1. hexagonal NbFe6Ge4Si2 (P6/mmm): DFT-PBE total spin moment 0.00 μB per formula unit
2. Nb3Cu2Pb2 (I4/mmm): DFT-r2SCAN net magnetic moment 0.00 μB/formula unit
3. CrPt9Ag2 (P4/mmm): DFT-r2SCAN (remark: another spin order may be lower) total spin moment 3.45 μB/formula unit
4. hexagonal Ta3Te5 (P6_3/mmc): r²SCAN+rVV10 total magnetic moment 0.00 μB/formula unit
5. hexagonal Cd2Ti4N3 (P-6m2): DFT-r2SCAN net moment m per formula unit 0.00 μ_B
6. tetragonal Co4Al (I4/m): DFT-r2SCAN magnetic moment 6.5 μB per formula unit
7. hexagonal Mg2Sn3O8 (P6_3mc): DFT-HSE06 total magnetic moment per formula unit 0.00 μB
8. trigonal Fe3Co2Ni (P-3m1): rSCAN total spin moment 13.41 μB/formula unit
9. orthorhombic LaCd3P3 (Pnma): DFT-r2SCAN total magnetic moment 0.00 μB per formula unit
10. tetragonal Li2BaCl4 (I422): PBE0 magnetic moment 0.00 μB per formula unit
11. Ru2WReO8 (Pnn2): DFT-r2SCAN total magnetic moment per formula unit 0.00 μB
12. hexagonal La2Zn6Si3 (P-62m): DFT-r2SCAN magnetic moment 0.00 μB/formula unit
13. rhombohedral ScMn2NbO6 (R3): DFT-r2SCAN net moment m per formula unit 0.00 μ_B
14. olivine-type NaSmGeO4: DFT-r2SCAN (remark: 4f moments left out) total spin moment per formula unit 0.00 μB
15. Ni2NbAl (Fm-3m): rVV10 total spin moment per formula unit 0.00 μB
16. tetragonal Ag3SbTe4 (I-42m): DFT-r2SCAN magnetic moment 0.00 μB per formula unit
17. tetragonal CoPtNi2 (I-4m2): DFT-r2SCAN magnetic moment 3.90 μB per formula unit
18. tetragonal MnFe2CoPt2 (P4mm): rMS-RPBEl (remark: another spin order may be lower) net moment 10.34 μB/formula unit
19. Nd2Cd5S8 (P2/m): DFT-r2SCAN (remark: 4f moments left out) magnetic moment per formula unit 0.00 μB
20. LuSmIn2 (Fm-3m): PBE+U (remark: not the ground state) net magnetic moment 5.85 μB/formula unit
21. monoclinic BiBeB3O7 (Pc): DFT-HSE06 net moment m per formula unit 0.00 μ_B
22. Ba3Pb5 (Cmcm): DFT-PBE net moment 0.00 μB/formula unit
23. tetragonal NaAuCO3 (I4/mcm): DFT-r2SCAN net magnetic moment 0.00 μB per formula unit
24. orthorhombic CuScSnS3 (Cmc2_1): r²SCAN+rVV10 total magnetic moment 0.00 μB per formula unit